DFT results

formula, system, method, "largest eigenvalue of the κl tensor at 300 K (Peierls–Boltzmann equation, DFT-PBEsol) [W/m-K]", PBEsol-BTE mean phonon thermal conductivity at 300 K neglecting phonon-isotope scattering [W/m-K], "relative contribution of four-phonon processes to the scattering of heat-carrying modes at 300 K, from the Boltzmann transport equation with the PBEsol functional [%]", PBEsol BTE phonon MFP at 50% thermal conductivity accumulation at 300 K [nm], "κ_lat (a axis, 300 K, PBEsol BTE) [W/m-K]", PBEsol phonon thermal conductivity in the b direction at 300 K from Boltzmann transport theory [W/m-K]
zincblende MgSe, temperature: 300, DFT (PBEsol), 18.25, 19.54, 18.0, 67.0, 18.25, 18.25